compound, symmetry, theory, remark, result
CuAuS, "Cmme, orthorhombic", HSEsol, -, magnetic moment 0.00 μB per formula unit
ZnMn2Cl6, "P4_2/mnm, tetragonal", r²SCAN+U, -, net magnetic moment 0.00 μB/formula unit
Ti4C3, Cmmm, r²SCAN, -, total spin moment 0.00 μB/formula unit
Ti2Fe4AlSiH, "Pmmm, orthorhombic", PBEsol, -, magnetic moment per formula unit 0.00 μB
MnBiO4, "Cmmm, orthorhombic", r²SCAN, other calculations of this phase find no net moment, total spin moment 3.49 μB per formula unit
KSeH, "P2_1/m, monoclinic", r²SCAN+rVV10, -, total magnetic moment 0.00 μB per formula unit
Sc3TiIn4, "I4/mmm, tetragonal", optB88-vdW, another spin order may be lower, total magnetic moment 1.55 μB per formula unit
Au2InAl2, "P6_3/mmc, hexagonal", r²SCAN, -, magnetic moment per formula unit 0.00 μB
LuCr2AlO6, R3, HSE06, another spin order may be lower, net moment per formula unit 6.0 μB
RaWOS3, "P1, triclinic", r²SCAN+rVV10, -, total spin moment 0.00 μB/formula unit
Ba2FeNbO6, "P4/mmm, tetragonal", LDA, other calculations of this phase find no net moment, total magnetic moment 3.89 μB per formula unit
InC2, "P-3, trigonal", r²SCAN+rVV10, -, total spin moment 0.00 μB/formula unit